First-principles data

## La2Ag3Al5 in P-4m2
r2SCAN meta-GGA results
mean Bader effective charge QB of La: 1.45 e
mean Bader effective charge QB of Ag: -0.99 e
mean Bader effective charge QB of Al: 0.01 e

## RuNi4Cr in C2/m
r2SCAN meta-GGA results
mean Bader effective charge QB of Cr: 0.87 e
mean Bader effective charge QB of Ni: -0.16 e
mean Bader effective charge QB of Ru: -0.23 e